Calculated properties

PBE0 predicts that SrHg3F8 (Pm-3m) has a magnetic moment of 0.00 μB/formula unit.